{"compound": "K2Na2Eu4Nb2O13", "space_group": "C2/c", "system": "151Eu Mössbauer spectrum", "method": "r2SCAN", "site-averaged isomer shift δIS (rel. to EuF3) [mm/s]": 1.0}